PET-MAD-S 1.6 (machine-learned potential) predicts that Cd2AgZn (space group P4mm) (remark: doubtful: it relaxed to a cell whose proportions differ from the given one's by over 8%) has a bulk modulus of 69 GPa.

PET-OMAD-S (machine-learned potential) predicts that ordered YSe0.25S0.75 (space group Cmmm) has a bulk modulus of 95 GPa.

DFT (r2SCAN) gives Sc4BSe3 (space group R-3m) a bulk modulus of 81 GPa.

DFT (r2SCAN) predicts that PtHf12Sn3O32 (space group C2) has a bulk modulus of 194 GPa.

DFT (r2SCAN) gives La6Pd13Zn4 (space group Im-3m) a bulk modulus of 106 GPa.

DFT (PBEsol) gives In2GaAl2P5 (space group I-4m2) a bulk modulus of 78 GPa.

DFT (r2SCAN) gives Ag4Ru4O13 (space group P2/c) a bulk modulus of 147 GPa.

DFT (r2SCAN) predicts that HfAlGe (space group Cmcm) has a bulk modulus of 115 GPa.

DFT (r2SCAN) predicts that Fe3Se4 (space group C2/m) has a bulk modulus of 28 GPa.

DFT (r2SCAN) gives Sr7H12Cl2 (space group P-6) a bulk modulus of 41 GPa.

optB88-vdW gives alpha-MoSi2 (space group I4/mmm) a bulk modulus of 194 GPa. In the lab, it shows a bulk modulus of 188.7 GPa (tetragonal, 298 K, about 95% dense, 5.966 g/cc).

r2SCAN+rVV10 predicts that Ba2S3 (space group I41md) has a bulk modulus of 40 GPa.

DFT (r2SCAN) gives Fe3RhSi4 (space group R3) (remark: doubtful) a bulk modulus of 208 GPa.

DFT (r2SCAN) gives HfVP (space group Pnma) a bulk modulus of 195 GPa.

PET-MAD-S 1.6 (machine-learned potential) predicts that Ba2GaVO6 (space group Fm-3m) has a bulk modulus of 170 GPa.

DFT (r2SCAN) gives NaMn2Cl6 (space group C2/m) a bulk modulus of 25 GPa.

r2SCAN+rVV10 gives CeHfF7 (space group P2_1) a bulk modulus of 28 GPa.

DFT (r2SCAN) gives FeRhIrPd (space group P4mm) a bulk modulus of 233 GPa.

DFT (r2SCAN) gives Ti2Co3Ni3 (space group Pmmm) a bulk modulus of 199 GPa.

r2SCAN+rVV10 gives Cs3GeS3 (space group C2/m) a bulk modulus of 22 GPa.

DFT (r2SCAN) predicts that Tl2Te (space group P-3m1) has a bulk modulus of 17 GPa.

r2SCAN+rVV10 predicts that La3SiCl3 (space group I4132) has a bulk modulus of 36 GPa.

DFT (r2SCAN) gives CaZn4Ge3 (space group P4/mmm) a bulk modulus of 70 GPa.

r2SCAN+U predicts that Bi2MnIrO8 (space group Cmmm) has a bulk modulus of 129 GPa.

DFT (PBEsol) predicts that TiLi2 (space group P6/mmm) has a bulk modulus of 38 GPa.

r2SCAN+rVV10 predicts that Ga2Nb3S6 (space group R32) has a bulk modulus of 38 GPa.

DFT (r2SCAN) predicts that HfSeTe (space group F-43m) has a bulk modulus of 37 GPa.

hybrid DFT (HSE06) predicts that Li2HgSnS2Se2 (space group Fmm2) has a bulk modulus of 37 GPa.

PET-OMat-S (machine-learned potential) predicts that ordered OsAl1.5Ga0.5 (space group C2) has a bulk modulus of 182 GPa.

DFT (r2SCAN) predicts that BiAlSbO6 (space group P-31c) has a bulk modulus of 163 GPa.

DFT (r2SCAN) gives LiGa2AsS2 (space group I-4m2) a bulk modulus of 54 GPa.

DFT (r2SCAN) gives ThOs2Ge2 (space group I4/mmm) a bulk modulus of 178 GPa.